When SnPO$_{3}$F (Cc, No. 9) is calculated with GGA-PBEsol, the unit-cell volume is 438.2 Å³ and the number of atoms in the cell is 24. When ordered ZnS$_{0.25}$Se$_{0.75}$ (Cm, No. 8) is calculated with MACE-MPA-0 (machine-learned potential), the volume of the conventional unit cell (16 atoms) is 365.3 Å³. When Pd$_{9}$NiCu$_{2}$ (P4/mmm, No. 123) is calculated with GGA-PBEsol, the volume of the unit cell is 164.9 Å³, the number of formula units Z is 1 and the volume per atom is 13.74 Å³. We ran vdW-DF-C09 on LuScAsTe (R3m, No. 160) and found that its volume of the unit cell (hexagonal axes) is 282.0 Å³ and its number of formula units Z is 3.